{"compound": "Ce₂O₂Te", "space_group": "No. 164", "method": "TM", "unit cell volume [Å³]": 104.1, "number of formula units Z": 1}
{"compound": "In₈Te₄Se₃S", "space_group": "No. 156", "method": "PET-OMat-S+D3(BJ) (machine-learned potential)", "volume of the conventional unit cell (16 atoms) [Å³]": 508.5}
{"compound": "Ga₂Pb", "space_group": "No. 227", "method": "PET-OMat-S (machine-learned potential)", "cell volume [Å³]": 574.1, "number of formula units Z": 8, "volume per atom [Å³]": 23.92}
{"compound": "AcOCl", "space_group": "No. 129", "method": "PBEsol", "volume of the unit cell [Å³]": 124.7, "number of atoms in the cell": 6, "volume per atom [Å³]": 20.78}
{"compound": "Y₂Pt₂Te", "space_group": "No. 187", "method": "PBEsol", "unit-cell volume [Å³]": 124.5, "number of formula units Z": 1}
{"compound": "VCo₂", "space_group": "No. 62", "method": "PBEsol", "unit-cell volume (12 atoms) [Å³]": 129.0, "volume per atom [Å³]": 10.75}
{"compound": "V₄GaAlN₂", "space_group": "No. 187", "method": "r2SCAN", "unit cell volume [Å³]": 91.98, "number of atoms in the cell": 8, "volume per atom [Å³]": 11.50}
{"compound": "stannite-type Cu₂ZnGeSe₄", "method": "PET-OMAD-S (machine-learned potential)", "unit-cell volume (Z = 2) [Å³]": 342.1}
{"compound": "Zn2SeTe", "space_group": "I-42d", "method": "PET-OMAD-S (machine-learned potential)", "conventional cell volume [Å³]": 400.9, "number of formula units Z": 4, "volume per atom [Å³]": 25.06}
{"compound": "Li₂SnS₂Se", "space_group": "No. 36", "method": "BEEF-vdW", "volume of the conventional unit cell [Å³]": 573.1, "number of atoms in the cell": 24}
{"compound": "GaAl₂N₂P", "space_group": "No. 4", "method": "r2SCAN", "unit cell volume [Å³]": 159.9, "number of atoms in the cell": 12}
{"compound": "Hg₂Pd₂O₇", "space_group": "No. 227", "method": "r2SCAN", "unit cell volume [Å³]": 1044, "number of formula units Z": 8}